First-principles data

| crystal | symmetry | system | theory | remark | result |
|---|---|---|---|---|---|
| monoclinic La₅Ru | #12 | 99Ru Mössbauer spectrum | DFT-r2SCAN | - | Ru isomer shift δ (vs. Ru metal) -0.04 mm/s; quadrupole coupling eQV_zz at the Ru site -1.25 mm/s |
| V2CrFe | Fm-3m | - | DFT-r2SCAN | - | C11 259 GPa; C12 39.6 GPa; C44 87.6 GPa |
| orthorhombic Ba₂NbOS₃ | #71 | - | DFT-HSE06 | - | largest sphere-integrated Nb moment magnitude 0.40 Bohr magnetons |
| monoclinic Y₂Zr₃Rh₂ | #12 | - | DFT-r2SCAN | - | Im ε_inter at ħω = 3 eV 14; Im ε_inter at ħω = 5 eV 7.8 |
| monoclinic YIn₃S₆ | #11 | - | DFT-r2SCAN | - | EFG V_zz (Y) 2.45 ×10²¹ V/m²; asymmetry parameter of the electric field gradient at Y 0.66 |
| orthorhombic TaCr₂N | #65 | - | MACE-MPA-0 (machine-learned potential) | - | min. optical phonon freq. at Γ (imag. as negative) 134.1 1/cm |
| Hf3Ir2AuAl3 | P-62m | - | DFT-r2SCAN | metallic, and in good metals electrons carry most of the heat | bulk modulus divided by modulus of rigidity 2.02; longitudinal wave speed c_L 4.77 km/s; transverse acoustic velocity 2.61 km/s; mean acoustic wave velocity 2.91 km/s; Debye temperature T_D 334 K; lower limit of lattice thermal conductivity 0.83 W m-1 K-1 |
| monoclinic TaSb₂ (001)/hexagonal ZnO (11-20) junction | - | - | r2SCAN+rVV10 | this method failed a lab check: work of separation | ideal work of separation 2.05 J m⁻² |
| Y2Cu3In | Fmmm | - | DFT-r2SCAN | - | Y 4d orbital occupancy per atom 2.1; DOS-weighted average of E − E_F over occupied Y 4d states -2.15 eV; Cu 3d orbital occupancy per atom 9.7; DOS-weighted average of E − E_F over occupied Cu 3d states -3.02 eV; In 5s orbital occupancy per atom 1.3; DOS-weighted average of E − E_F over occupied In 5s states -6.00 eV |
| FrPH | P1 | - | DFT-r2SCAN | - | bandgap (r2SCAN, SOC not included) 1.96 eV |
| hexagonal LaRu₂Ga₃ | #191 | - | OFR2 | - | volume 18 Å³ per atom |
| tetragonal WSiSe | #129 | - | DFT-HSE06 | doubtful: it includes the strain energy of another functional's geometry | E_f -0.1 eV atom⁻¹ |